With r²SCAN, we obtain for Pt3RhNb [#63] an interband contribution to ε2 at 3 eV of 27 and an interband contribution to ε2 at 5 eV of 8.2.
With r²SCAN, we obtain for CrCoPt2 [I4/mmm] an interband contribution to ε2 at 0.5 eV of 88, an interband contribution to ε2 at 0.75 eV of 49, an interband contribution to ε2 at 1 eV of 62, an interband contribution to ε2 at 1.25 eV of 53, an interband contribution to ε2 at 1.5 eV of 39 and an interband contribution to ε2 at 2 eV of 27.
With r²SCAN, we obtain for Al3InZn4Ba2 [#115] an interband contribution to ε2 at 3 eV of 14 and an interband contribution to ε2 at 5 eV of 4.5.
With r²SCAN, we obtain for Pt2Rh7 [#162] an interband contribution to ε2 at 3 eV of 15 and an interband contribution to ε2 at 5 eV of 4.0.
Calculations on PtGa2Al [Cmcm] with r²SCAN yield an interband contribution to ε2 at 3 eV of 20 and an interband contribution to ε2 at 5 eV of 8.0.
With r²SCAN, we obtain for InRh2La6 [#12] an interband contribution to ε2 at 3 eV of 12 and an interband contribution to ε2 at 5 eV of 7.3.
With r²SCAN+rVV10, we obtain for SrZnSb2 [P4/nmm] an interband contribution to ε2 at 0.5 eV of 10, an interband contribution to ε2 at 0.75 eV of 20, an interband contribution to ε2 at 1 eV of 7.1, an interband contribution to ε2 at 1.25 eV of 3.1, an interband contribution to ε2 at 1.5 eV of 2.6 and an interband contribution to ε2 at 2 eV of 4.3.
Calculations on BaPt2Si [Pnma] with r²SCAN yield an interband contribution to ε2 at 0.5 eV of 44, an interband contribution to ε2 at 0.75 eV of 28, an interband contribution to ε2 at 1 eV of 23, an interband contribution to ε2 at 1.25 eV of 21, an interband contribution to ε2 at 1.5 eV of 23 and an interband contribution to ε2 at 2 eV of 15.
Calculations on Al9LaCa2 [#166] with r²SCAN yield an interband contribution to ε2 at 0.5 eV of 117, an interband contribution to ε2 at 0.75 eV of 75, an interband contribution to ε2 at 1 eV of 59, an interband contribution to ε2 at 1.25 eV of 46, an interband contribution to ε2 at 1.5 eV of 40 and an interband contribution to ε2 at 2 eV of 24.
With r²SCAN, we obtain for AuIr3La2Sb4 [#115] an interband contribution to ε2 at 3 eV of 12 and an interband contribution to ε2 at 5 eV of 8.6.
Calculations on Sc2SiSe [#123] with r²SCAN yield an interband contribution to ε2 at 0.5 eV of 17, an interband contribution to ε2 at 0.75 eV of 30, an interband contribution to ε2 at 1 eV of 24, an interband contribution to ε2 at 1.25 eV of 15, an interband contribution to ε2 at 1.5 eV of 13 and an interband contribution to ε2 at 2 eV of 12.
With r²SCAN, we obtain for CaPt2GaAl [I-4m2] an interband contribution to ε2 at 3 eV of 7.0 and an interband contribution to ε2 at 5 eV of 4.5.